Calculated properties

Formula, Symmetry, Functional, Remark, Calculated absorption edge offset above E_g [eV], Photon energy at which the direct absorption coefficient reaches 10 μm⁻¹ [eV], α at 589 nm (direct transitions only) [per μm], η_max of an ideal 0.5 μm thick solar cell (direct transitions only) [%]
K3LiPu2O9, "P-3m1, No. 164", r2SCAN shifted to the HSE06 gap, -, 0.02, 3.01, 0.00, 8.2
Li3DyHo2Te6, C2/m, r2SCAN+rVV10 shifted to the HSE06 gap, 4f levels left out, 1.29, 2.92, 0.00, 3.2
LiAg2PdBr6, "P1, No. 1", r2SCAN+rVV10 shifted to the HSE06 gap, -, 0.12, 1.46, 8.7, 29.5
Cs2RhBr4F2, "I4/mmm, No. 139", r2SCAN+rVV10 shifted to the HSE06 gap, -, 0.20, 3.27, 0.18, 15.5
Ba4NiSbO8, Cmmm, r2SCAN+U shifted to the HSE06 gap, -, 0.12, 2.32, 0.16, 18.4
AgPuI4, "P2/m, No. 10", r2SCAN+rVV10 shifted to the HSE06 gap, -, 0.22, 4.36, 0.00, 13.5
SbSe2, "C2/m, No. 12", r2SCAN+rVV10 shifted to the HSE06 gap, -, 0.14, 2.06, 11, 28.8
CaCd2P2, "P-3m1, No. 164", r2SCAN shifted to the HSE06 gap, -, 0.06, 2.46, 5.6, 28.1
La6Ti2O5S8, "P21/m, No. 11", r2SCAN shifted to the HSE06 gap, -, 0.18, 3.23, 0.00, 9.2
Ba2AgP, R3m, r2SCAN+rVV10 shifted to the HSE06 gap, -, 0.28, 1.59, 19, 24.7
CsNaTiS3, "C2/c, No. 15", r2SCAN+rVV10 shifted to the HSE06 gap, -, 0.00, 2.78, 0.00, 15.7
CsGdCrS3, "Cmcm, No. 63", r2SCAN+rVV10 shifted to the HSE06 gap, -, 0.08, 3.58, 0.00, 15.7